[hybrid DFT (HSE06)] amorphous Hf33.33O66.67, C interstitial, site average (remark: this method failed its lab check; a learned potential made the glass): U_eff (q = -3) = -0.92 eV
[hybrid DFT (HSE06)] amorphous Si3N4, Cr on Si's site, mean over sites (remark: this method failed its lab check in oxides; a learned potential made the glass): U_eff (q = -1) = 1.66 eV
[hybrid DFT (HSE06)] amorphous MgAl2O4, Hf on Al's site, mean over sites (remark: this method failed its lab check; a learned potential made the glass): U_eff (q = 0) = 0.16 eV
[hybrid DFT (HSE06)] amorphous Zr16.67Si16.67O66.67, N interstitial, site average (remark: this method failed its lab check; a learned potential made the glass): U_eff (q = 0) = 0.46 eV, U_eff (q = -1) = 1.05 eV, U_eff (q = -2) = -0.86 eV